Simulation summary

Q: What does r2SCAN+rVV10 give for In2FeS4 [I-42m, No. 121]?
A: The ∂Eg/∂p is 40.5 meV/GPa, the theoretical hydrostatic deformation potential of the gap (dE_g/dlnV) is -1.56 eV, the theoretical aV (lowest direct gap) is -1.65 eV, the logarithmic volume derivative of the magnetic moment is 0.04 and the bulk modulus B is 38.6 GPa.

Task: estimate the r2SCAN result for ZnO [Pbca].
Answer: ∂Eg/∂p 12.4 meV/GPa, theoretical hydrostatic deformation potential of the gap (dE_g/dlnV) -1.62 eV, theoretical aV (lowest direct gap) -1.62 eV and bulk modulus B 131 GPa
Experimentally, ZnO (P63mc) has a pressure slope of the gap of 23.5 meV/GPa. Experimentally, ZnO (zincite, P63mc) has a bulk modulus of 138.9 GPa (polycrystal, 298 K, isothermal, 99% dense, ultrasonic interferometry).

Q: What does r2SCAN give for PtPb2O6 [Pnnm, No. 58]?
A: The ∂Eg/∂p is 31.6 meV/GPa, the theoretical hydrostatic deformation potential of the gap (dE_g/dlnV) is -2.80 eV, the theoretical aV (lowest direct gap) is -3.38 eV and the bulk modulus B is 88.6 GPa.

Q: What does r2SCAN+rVV10 give for C18H13NO [C2/c, No. 15]?
A: The ∂Eg/∂p is -107 meV/GPa, the theoretical hydrostatic deformation potential of the gap (dE_g/dlnV) is 1.24 eV, the theoretical aV (lowest direct gap) is 0.99 eV and the bulk modulus B is 11.6 GPa.

Q: What does r2SCAN+rVV10 give for AgYBaTe2Se [Cmcm, No. 63]?
A: The ∂Eg/∂p is -59.0 meV/GPa, the theoretical hydrostatic deformation potential of the gap (dE_g/dlnV) is 2.66 eV and the bulk modulus B is 45.2 GPa.

Task: estimate the r2SCAN result for AgCrSnSe4 [Imma].
Answer: ∂Eg/∂p 12.5 meV/GPa, theoretical hydrostatic deformation potential of the gap (dE_g/dlnV) -0.81 eV, theoretical aV (lowest direct gap) -0.81 eV, logarithmic volume derivative of the magnetic moment 0.55 and bulk modulus B 64.8 GPa

Task: estimate the r2SCAN+U result for Nb2CoMg2O8 [C2/c, No. 15].
Answer: ∂Eg/∂p -22.6 meV/GPa, theoretical hydrostatic deformation potential of the gap (dE_g/dlnV) 3.42 eV, theoretical aV (lowest direct gap) 3.57 eV, logarithmic volume derivative of the magnetic moment -0.02 and bulk modulus B 151 GPa

Task: estimate the r2SCAN result for TaO5P [P4/n, No. 85].
Answer: ∂Eg/∂p -1.0 meV/GPa, theoretical hydrostatic deformation potential of the gap (dE_g/dlnV) 0.10 eV and bulk modulus B 101 GPa

Task: estimate the r2SCAN result for IrSnTe [P2_1, No. 4].
Answer: ∂Eg/∂p 17.4 meV/GPa, theoretical hydrostatic deformation potential of the gap (dE_g/dlnV) -2.00 eV, theoretical aV (lowest direct gap) -1.65 eV and bulk modulus B 115 GPa

Task: estimate the r2SCAN+U result for Bi2ScCrO6 [P21/c].
Answer: ∂Eg/∂p 7.5 meV/GPa, theoretical hydrostatic deformation potential of the gap (dE_g/dlnV) -1.33 eV, theoretical aV (lowest direct gap) -1.08 eV, logarithmic volume derivative of the magnetic moment 0.20 and bulk modulus B 178 GPa

Q: What does r2SCAN give for VTiLa2S6 [P2_1/c, No. 14]?
A: The ∂Eg/∂p is -13.7 meV/GPa, the theoretical hydrostatic deformation potential of the gap (dE_g/dlnV) is 1.12 eV, the theoretical aV (lowest direct gap) is 0.98 eV, the logarithmic volume derivative of the magnetic moment is 0.36 and the bulk modulus B is 82.2 GPa.

Q: What does r2SCAN+rVV10 give for GeTe [Pnma, No. 62]?
A: The ∂Eg/∂p is -220 meV/GPa, the theoretical hydrostatic deformation potential of the gap (dE_g/dlnV) is 4.92 eV, the theoretical aV (lowest direct gap) is 1.64 eV and the bulk modulus B is 22.3 GPa.
In the lab, GeTe (R3m) shows a bulk modulus of 49.9 GPa.

Q: What does r2SCAN+U give for laihunite (Fe3Si2O8)?
A: The ∂Eg/∂p is -3.5 meV/GPa, the theoretical hydrostatic deformation potential of the gap (dE_g/dlnV) is 0.44 eV, the theoretical aV (lowest direct gap) is 0.32 eV, the logarithmic volume derivative of the magnetic moment is 0.09 and the bulk modulus B is 125 GPa.

Q: What does r2SCAN give for SrGeS2 [Pm, No. 6]?
A: The ∂Eg/∂p is -11.5 meV/GPa, the theoretical hydrostatic deformation potential of the gap (dE_g/dlnV) is 0.54 eV, the theoretical aV (lowest direct gap) is 0.44 eV and the bulk modulus B is 47.1 GPa.

Task: estimate the r2SCAN result for AgCaF3 [Cmmm, No. 65].
Answer: ∂Eg/∂p 28.5 meV/GPa, theoretical hydrostatic deformation potential of the gap (dE_g/dlnV) -1.53 eV, theoretical aV (lowest direct gap) -0.48 eV and bulk modulus B 53.8 GPa

Q: What does r2SCAN give for Hf2SrBa2O7 [I4/mmm, No. 139]?
A: The ∂Eg/∂p is 4.2 meV/GPa, the theoretical hydrostatic deformation potential of the gap (dE_g/dlnV) is -0.56 eV, the theoretical aV (lowest direct gap) is 0.33 eV and the bulk modulus B is 135 GPa.

Q: What does r2SCAN+U give for libethenite-type Co2PO5H?
A: The ∂Eg/∂p is -21.5 meV/GPa, the theoretical hydrostatic deformation potential of the gap (dE_g/dlnV) is 1.94 eV, the theoretical aV (lowest direct gap) is 1.94 eV, the logarithmic volume derivative of the magnetic moment is 0.02 and the bulk modulus B is 90.4 GPa.

Task: estimate the r2SCAN+rVV10 result for ordered GaSb0.75As0.25 [P-43m, No. 215].
Answer: ∂Eg/∂p 25.4 meV/GPa, theoretical hydrostatic deformation potential of the gap (dE_g/dlnV) -1.51 eV, theoretical aV (lowest direct gap) -5.59 eV and bulk modulus B 59.4 GPa